- Y5IrTe4 (I4/mmm): r2SCAN+rVV10 average Bader volume of Y 16.8 Å^3, average Bader volume of Ir 37.1 Å^3, average Bader volume of Te 39.6 Å^3